DFT results

r2SCAN+U gives the double perovskite MnCoNd$_{2}$O$_{6}$(111) surface (O-terminated, with 3 O beneath, from the bulk band edges) (remark: 4f levels left out) a surface electron affinity (EA) of 4.3 eV. r²SCAN gives the (001) surface of RbHgBr3 (C2/m) (15.3 Å film) a surface electron affinity (EA) of 3.9 eV. HSE06+D3 predicts that a 2D slab of Pd$_{2}$Se$_{3}$ (No. 63) (1 layer) has a surface electron affinity (EA) of 4.1 eV. HISS gives the CdC$_{4}$N$_{2}$H$_{4}$Cl$_{2}$(100) surface (No. 12) (11.5 Å film) a surface electron affinity (EA) of 3.5 eV. r2SCAN+rVV10 gives the (2-1-15) surface of InSiS3 (P-31m) (ending in S (out of In2S6) over 3 S (out of In2S6), Si, In2S3 (out of In2S6), Si, Si, In2S5 (out of In2S6) and Si, from the bulk band edges) a surface electron affinity (EA) of 5.3 eV. HSEsol predicts that the (001) surface of SiSn (I213) (3.6 Å film, hydrogen-capped) has a surface electron affinity (EA) of 3.0 eV. HSE06 gives the cesium dinitramide(010) surface (No. 29) (O-terminated, with N beneath, from the bulk band edges) a surface electron affinity (EA) of 3.2 eV. r²SCAN gives the sodium stannate(13-3) surface (No. 15) (O-terminated, with Na$_{2}$SnO beneath, from the bulk band edges) a surface electron affinity (EA) of 2.3 eV.